Calculated properties

[r2SCAN] MgPdSn (space group F-43m): convex hull distance ΔE_hull = 0.0 meV atom⁻¹, cohesive energy = 3.57 eV per atom, electronic DOS g(EF) = 0.42 per eV per atom, band-structure Sommerfeld coefficient γ_band = 2.94 mJ/(mol K²), density = 6.63 g/cm3, spin-orbit-corrected formation energy per atom = -0.546 eV per atom
[r2SCAN] AcCuSn (space group P63/mmc): convex hull distance ΔE_hull = 0.0 meV atom⁻¹, cohesive energy = 4.19 eV per atom, electronic DOS g(EF) = 0.18 per eV per atom, band-structure Sommerfeld coefficient γ_band = 1.32 mJ/(mol K²), density = 8.27 g/cm3, spin-orbit-corrected formation energy per atom = -0.632 eV per atom
[r²SCAN+rVV10] RbAgVTe3 (space group P21/m): convex hull distance ΔE_hull = 53 meV atom⁻¹, cohesive energy = 3.33 eV per atom, electronic DOS g(EF) = 0.30 per eV per atom, band-structure Sommerfeld coefficient γ_band = 4.20 mJ/(mol K²), density = 5.86 g/cm3, spin-orbit-corrected formation energy per atom = -0.592 eV per atom
[r2SCAN] ScPd4Pt (space group Cmmm): convex hull distance ΔE_hull = 0.0 meV atom⁻¹, cohesive energy = 5.01 eV per atom, electronic DOS g(EF) = 0.89 per eV per atom, band-structure Sommerfeld coefficient γ_band = 12.54 mJ/(mol K²), density = 11.91 g/cm3, spin-orbit-corrected formation energy per atom = -0.648 eV per atom
[PBEsol+DMFT] PdCu2 (space group Fd-3m): electronic specific heat coefficient Cel/T = 2.175 mJ/(mol K²)
[r²SCAN+rVV10] amorphous Zr-Ta-Ge-O (cation ratio Zr:Ta:Ge = 60:23:17) (remark: a learned potential made the glass): phonon entropy at 300 K = 2.30 k_B per atom, energy of zero-point motion = 71.0 meV atom⁻¹
[r2SCAN] BaIn2Ga2 (space group I4/mmm): convex hull distance ΔE_hull = 42 meV atom⁻¹, cohesive energy = 2.97 eV per atom, electronic DOS g(EF) = 0.34 per eV per atom, band-structure Sommerfeld coefficient γ_band = 4.05 mJ/(mol K²), density = 6.29 g/cm3
[r²SCAN+rVV10] amorphous Ta-Al-Zr-O (cation ratio Ta:Al:Zr = 68:25:7) (remark: a learned potential made the glass): phonon entropy at 300 K = 2.27 k_B per atom, energy of zero-point motion = 75.7 meV atom⁻¹
[PBEsol+DMFT] YCoSb2 (space group P4/nmm): electronic specific heat coefficient Cel/T = 20.248 mJ/(mol K²)
[r2SCAN] Na3RhCl6 (space group P-31c): constant-volume heat capacity at 50 K = 71 J/(mol K), constant-volume heat capacity at 100 K = 154 J/(mol K), constant-volume heat capacity at 200 K = 216 J/(mol K), constant-volume heat capacity at 298 K = 233 J/(mol K), constant-volume heat capacity at 600 K = 245 J/(mol K), constant-volume heat capacity at 1000 K = 248 J/(mol K)
[r2SCAN] WFe2Ni9 (space group P4/mmm): convex hull distance ΔE_hull = 43 meV atom⁻¹, cohesive energy = 5.00 eV per atom, electronic DOS g(EF) = 0.50 per eV per atom, band-structure Sommerfeld coefficient γ_band = 14.2 mJ/(mol K²), density = 10.24 g/cm3, spin-orbit-corrected formation energy per atom = -0.065 eV per atom
[PET-MAD, harmonic, at constant volume, on a structure that the potential relaxed and DFT didn't] Lu2MoO5 (space group C2/m): MLIP harmonic CV(298 K) = 159.2 J/(mol K)
[r2SCAN] Ba2Pd3CuGe4 (space group P-4m2): convex hull distance ΔE_hull = 60 meV atom⁻¹, cohesive energy = 4.15 eV per atom, electronic DOS g(EF) = 0.53 per eV per atom, band-structure Sommerfeld coefficient γ_band = 12.6 mJ/(mol K²), density = 7.54 g/cm3
[PBEsol+DMFT] WRhAl2 (space group Cmmm): electronic specific heat coefficient Cel/T = 4.240 mJ/(mol K²)
[r2SCAN] SrMgSi2 (space group Pnma): vib. entropy (50 K) = 8.0 J/(mol K), vib. entropy (100 K) = 32.4 J/(mol K), vib. entropy (200 K) = 80.0 J/(mol K), vib. entropy (298 K) = 114.4 J/(mol K), vib. entropy (600 K) = 180.4 J/(mol K), vib. entropy (1000 K) = 230.8 J/(mol K)
[r2SCAN] Sr2ZrIrO6 (space group Fm-3m): convex hull distance ΔE_hull = 10 meV atom⁻¹, cohesive energy = 6.06 eV per atom, electronic DOS g(EF) = 0.30 per eV per atom, band-structure Sommerfeld coefficient γ_band = 7.1 mJ/(mol K²), density = 7.00 g/cm3, spin-orbit-corrected formation energy per atom = -2.731 eV per atom
[PET-OMAD-S (machine-learned potential)] B33 HfNi: lowest optical phonon frequency at Γ (imaginary shown as negative) = 99.45 1/cm, directionally averaged linear coefficient of thermal expansion (CTE) at 300 K = 9.560 10⁻⁶/K, mode-averaged Grüneisen parameter at T = 300 K = 1.656, heat capacity Cp at 300 K = 48.50 J/(mol K), entropy at 298.15 K = 73.92 J/(mol K)
[PBEsol+DMFT] HfV2C2 (space group R-3m): electronic specific heat coefficient Cel/T = 6.235 mJ/(mol K²)
[r2SCAN] Pt9GaSn2 (space group P4/mmm): convex hull distance ΔE_hull = 0.0 meV atom⁻¹, cohesive energy = 5.46 eV per atom, electronic DOS g(EF) = 0.41 per eV per atom, band-structure Sommerfeld coefficient γ_band = 11.5 mJ/(mol K²), density = 18.02 g/cm3, spin-orbit-corrected formation energy per atom = -0.385 eV per atom
[r2SCAN] YScPtAu (space group F-43m): convex hull distance ΔE_hull = 92 meV atom⁻¹, cohesive energy = 5.36 eV per atom, electronic DOS g(EF) = 0.65 per eV per atom, band-structure Sommerfeld coefficient γ_band = 6.12 mJ/(mol K²), density = 10.73 g/cm3, spin-orbit-corrected formation energy per atom = -1.048 eV per atom
[r2SCAN] Cs2Rb4Au2O (space group I4/mmm): convex hull distance ΔE_hull = 65 meV atom⁻¹, cohesive energy = 2.04 eV per atom, electronic DOS g(EF) = 0.66 per eV per atom, band-structure Sommerfeld coefficient γ_band = 13.95 mJ/(mol K²), density = 4.54 g/cm3, spin-orbit-corrected formation energy per atom = -0.457 eV per atom
[r²SCAN+rVV10] amorphous germanium-arsenic-tellurium (34 at.% Ge, 28 at.% As and 38 at.% Te) (remark: a learned potential made the glass): phonon entropy at 300 K = 5.09 k_B per atom, energy of zero-point motion = 24.4 meV atom⁻¹
[PBEsol] CaScSb (space group I4/mmm): lowest optical phonon frequency at Γ (imaginary shown as negative) = 82.13 1/cm, directionally averaged linear coefficient of thermal expansion (CTE) at 300 K = 12.14 10⁻⁶/K, mode-averaged Grüneisen parameter at T = 300 K = 1.244, heat capacity Cp at 300 K = 74.85 J/(mol K), entropy at 298.15 K = 111.36 J/(mol K)
[r2SCAN] Zr6In5Ga (space group Immm): convex hull distance ΔE_hull = 33 meV atom⁻¹, cohesive energy = 4.53 eV per atom, electronic DOS g(EF) = 0.55 per eV per atom, band-structure Sommerfeld coefficient γ_band = 15.5 mJ/(mol K²), density = 7.70 g/cm3
[PET-OMAD-S (machine-learned potential)] CsBr (space group R3m): entropy at 298.15 K = 116.50 J/(mol K) [measured: CsBr (Pm-3m): standard entropy = 27.02 cal/(mol K) (298 K)]
[r2SCAN] CaLa3Pt2 (space group Pmc21): convex hull distance ΔE_hull = 27 meV atom⁻¹, cohesive energy = 5.08 eV per atom, electronic DOS g(EF) = 0.87 per eV per atom, band-structure Sommerfeld coefficient γ_band = 12.24 mJ/(mol K²), density = 8.20 g/cm3, spin-orbit-corrected formation energy per atom = -0.860 eV per atom
[r²SCAN+U] LaCr3(BO3)4 (space group R32): constant-volume heat capacity at 50 K = 30 J/(mol K), constant-volume heat capacity at 100 K = 102 J/(mol K), constant-volume heat capacity at 200 K = 228 J/(mol K), constant-volume heat capacity at 298 K = 306 J/(mol K), constant-volume heat capacity at 600 K = 420 J/(mol K), constant-volume heat capacity at 1000 K = 466 J/(mol K)
[PBEsol+DMFT] NbNi4P2 (space group P42/mnm), (001) surface plane, 5.3 Å thick film: electronic specific heat coefficient Cel/T = 22.330 mJ/(mol K²)
[r2SCAN] SrAg6As2 (space group P4/mmm): convex hull distance ΔE_hull = 33 meV atom⁻¹, cohesive energy = 3.03 eV per atom, electronic DOS g(EF) = 0.30 per eV per atom, band-structure Sommerfeld coefficient γ_band = 6.30 mJ/(mol K²), density = 8.15 g/cm3
[r²SCAN, harmonic, at constant volume] Co2P (space group Fm-3m): CV(298 K) from r2SCAN harmonic phonons = 63.0 J/(mol K) [measured: Co2P (Pnma): heat capacity = 64.8 J/(mol K) (298 K)]
[r2SCAN] Zr6Pt2C (space group P21/c): convex hull distance ΔE_hull = 60 meV atom⁻¹, cohesive energy = 6.65 eV per atom, electronic DOS g(EF) = 0.62 per eV per atom, band-structure Sommerfeld coefficient γ_band = 13.23 mJ/(mol K²), density = 8.75 g/cm3, spin-orbit-corrected formation energy per atom = -0.750 eV per atom
[r2SCAN] CrMn6B2 (space group Immm): convex hull distance ΔE_hull = 105 meV atom⁻¹, cohesive energy = 4.02 eV per atom, electronic DOS g(EF) = 0.56 per eV per atom, band-structure Sommerfeld coefficient γ_band = 11.88 mJ/(mol K²), density = 6.45 g/cm3